formula	space group	case	functional	remark	result	lab value
Re₂Sn₃Te₁₀	P3̄m1	-	rev-vdW-DF2	-	density of states within about 0.4 eV of the Fermi level 0.815 states/eV per atom	-
TiAl3-type VPt₃	-	magnetic moments reversed on every other (101) plane	DFT-r2SCAN	-	density of states within about 0.4 eV of the Fermi level 0.912 states/eV per atom; largest spin moment on one atom 0.975 μB	VPt3 (phase not stated): ordered moment 1 μB (for V, 1.7 K, atomically ordered)
LaAg₂Al₃	P6/mmm	-	r²SCAN-L	-	density of states within about 0.4 eV of the Fermi level 0.301 states/eV per atom	-
Sc4RuRh2Sn	R-3m	-	DFT-r2SCAN	-	density of states within about 0.4 eV of the Fermi level 0.461 states/eV per atom	-
B2 IrAl	Pm3̄m	Pb_Ir, 1 in every 16 substituted	MS0	-	density of states within about 0.4 eV of the Fermi level 0.342 states/eV per atom	-
CaMgScIn	F4̄3m	Cd_Mg, 1 in every 8 substituted	DFT-HSE06	-	density of states within about 0.4 eV of the Fermi level 0.473 states/eV per atom	-
TiMnGaC	P6₃mc	-	DFT (LDA)	-	density of states within about 0.4 eV of the Fermi level 0.634 states/eV per atom; spin polarisation near the Fermi level 2.87 %	-
PtZn₂Au	P4/mmm	-	WC	-	density of states within about 0.4 eV of the Fermi level 0.286 states/eV per atom	-
ordered Ba₀.₇₅Sr₀.₂₅Au	Im3̄m	-	HSEsol	-	density of states within about 0.4 eV of the Fermi level 0.664 states/eV per atom	-
fluorite-type PtAl2	Fm-3m	Mo substituting for Pt, 1 in 16	r²SCAN+SOC	-	density of states within about 0.4 eV of the Fermi level 0.388 states/eV per atom	-
ordered Hf₀.₅Zr₀.₅N	Pmmn	Nb_Hf, 1 in every 8 substituted	DFT-HSE06	-	density of states within about 0.4 eV of the Fermi level 0.215 states/eV per atom	-
pyrite-type RuO₂	-	-	SCAN	-	density of states within about 0.4 eV of the Fermi level 0.518 states/eV per atom	-
ZrPt₆Zn₅	C2/m	V_Zn⁰ (site 3 of 3), periodic cell with 36 atoms	r²SCAN+SOC	doubtful	density of states within about 0.4 eV of the Fermi level 0.260 states/eV per atom	-
Rb2LiNiF6	Fm-3m	spins alternating (111) planes	DFT-r2SCAN	-	density of states within about 0.4 eV of the Fermi level 0.272 states/eV per atom; largest spin moment on one atom 0.971 μB	-
Hf₅IrNi₂	Fmmm	Bᵢ⁰, periodic cell with 32 atoms	DFT-r2SCAN	-	density of states within about 0.4 eV of the Fermi level 0.827 states/eV per atom	-
β′-Mg₉Si₅	-	Au_Si (site 3 of 3), 1 in every 10 substituted	DFT-HSE06	-	density of states within about 0.4 eV of the Fermi level 0.190 states/eV per atom	-
Ti8Ni2AgPd	I4/mmm	-	DFT-r2SCAN	-	density of states within about 0.4 eV of the Fermi level 0.728 states/eV per atom; highest zone-centre vibration of the computed cell 317.8 cm⁻¹; energy of mixing from Ti4NiPd and Ti4NiAg in the P4/mmm structure 8.773 meV/atom	-
B1 HfC	-	Li_Hf, 1 in every 16 substituted	r²SCAN-L	-	density of states within about 0.4 eV of the Fermi level 0.252 states/eV per atom	-
ordered HfZr₀.₅Ti₀.₅N	Amm2	-	OFR2	-	density of states within about 0.4 eV of the Fermi level 0.458 states/eV per atom	-
TaRhNi2	Amm2	neutral C interstitial, 32-atom cell	HSE12	-	density of states within about 0.4 eV of the Fermi level 0.229 states/eV per atom	-
W₂Mo₃AlN₆	P3m1	W_Al⁰, periodic cell with 48 atoms	r²SCAN+SOC	-	density of states within about 0.4 eV of the Fermi level 0.519 states/eV per atom	-
TaRu	C2/c	-	DFT-r2SCAN	-	density of states within about 0.4 eV of the Fermi level 0.650 states/eV per atom	-
Ti4SbN2S	P-6m2	neutral N vacancy, 32-atom cell	DFT-r2SCAN	-	density of states within about 0.4 eV of the Fermi level 0.560 states/eV per atom	-
ordered Sn₀.₃₇₅Ge₀.₆₂₅	P4̄m2	-	DFT (LDA)	-	density of states within about 0.4 eV of the Fermi level 0.085 states/eV per atom	-